| Crystal | Symmetry | Case | Theory | Total energy change on exchanging the positions of two nearby atoms [eV] |
|---|---|---|---|---|
| S1 Sc2 Si1 | Cmcm, #63 | Sc and Si on each other's sites, charge: 0 | r²SCAN | 5.16 |
| Hf1 Mn2 S4 | P4122, #91 | Hf and Mn on each other's sites, charge: 0 | r²SCAN | 0.31 |
| chalcopyrite InAlAs2 | I-42d | Al and In on each other's sites, charge: 0 | r2SCAN+rVV10 | 0.16 |
| zinc-blende CdSe | F-43m | Cd and Se on each other's sites, charge: 0 | r2SCAN+rVV10 | 4.92 |
| GeSiS3 | P21/c | Ge and Si on each other's sites, charge: 0 | r2SCAN+rVV10 | 1.58 |